Computed values

- 3R-niobium disulfide (#160): optB86b-vdW magnetic moment per formula unit 0.00 μB
- Pd2AgCd (I4/mmm): GGA-PBEsol magnetic moment per formula unit 0.00 μB
- Li2MnO2F (#9): MS2 (remark: another spin order may be lower) magnetic moment per formula unit 4.00 μB
- Nb2VTe4 (#11): r2SCAN+rVV10 magnetic moment per formula unit 0.00 μB
- V3WN4 (#187): r²SCAN magnetic moment per formula unit 0.00 μB
- CaBi6O4(PO4)4 (#2): r²SCAN magnetic moment per formula unit 0.00 μB
- Fe5Co3Pt2 (P4/mmm): rev-vdW-DF2 (remark: another spin order may be lower) magnetic moment per formula unit 20.10 μB
- PdInSn (Fmmm): r²SCAN magnetic moment per formula unit 0.00 μB
- RuCoNi2 (#166): GGA-PBEsol (remark: another spin order may be lower) magnetic moment per formula unit 2.55 μB
- NiNb3F18 (P321): r2SCAN+rVV10 magnetic moment per formula unit 1.00 μB
- DyCuSn (#186): TASK (remark: other calculations of this phase find no net moment) magnetic moment per formula unit 4.96 μB
- InTaF8 (#150): r2SCAN+rVV10 magnetic moment per formula unit 0.00 μB
- LiFeO3 (R-3): r²SCAN magnetic moment per formula unit 0.00 μB
- Ca3Mn3SnGe2 (P4/nmm): r2SCAN+rVV10 magnetic moment per formula unit 0.00 μB
- Ag2InAlSe4 (#82): HSE06+D3 magnetic moment per formula unit 0.00 μB
- LiAuAs2I8 (#3): r²SCAN magnetic moment per formula unit 0.00 μB